Calculated properties

AuNbS3 (P2_1/m) by rVV10 -> volume of the unit cell 219.9 Å³, number of atoms in the cell 10, volume per atom 21.99 Å³
famatinite-type Cu3SbSe4 by PET-OMat-S (machine-learned potential) -> cell volume V (16 atoms) 372.4 Å³
SrRu2O6 (P-31m) by OFR2 -> volume of the unit cell 121.4 Å³, number of formula units Z 1
CuAu3Zn2 (Cmmm) by r2SCAN meta-GGA -> unit-cell volume 365.0 Å³, number of atoms in the cell 24, volume per atom 15.21 Å³
La3ZnBr3 (Pm-3m) by r2SCAN meta-GGA -> conventional cell volume 230.5 Å³, number of atoms in the cell 7, volume per atom 32.93 Å³
Ba2Mn3As4 (Amm2) by r2SCAN meta-GGA -> volume of the unit cell 1770 Å³, number of formula units Z 8
Au3Cu2 (Fmmm) by vdW-DF3-opt2 -> unit-cell volume 302.6 Å³, number of atoms in the cell 20
Bi2Mn2Se5 (P-3m1) by r2SCAN+rVV10 -> volume of the conventional unit cell 223.7 Å³, number of formula units Z 1
PbSnSe2 (P-1) by r2SCAN+rVV10 -> cell volume 443.3 Å³, number of formula units Z 4
KP4N7 (Pmn2_1) by r2SCAN meta-GGA -> cell volume V 281.0 Å³, number of atoms in the cell 24, volume per atom 11.71 Å³
LaAlSi2 (P-3m1) by GGA-PBEsol -> unit-cell volume (Z = 2) 168.7 Å³
C16H24Cl4CuN2 (C2) by r2SCAN+rVV10 -> unit cell volume 981.4 Å³, number of formula units Z 2, volume per atom 10.44 Å³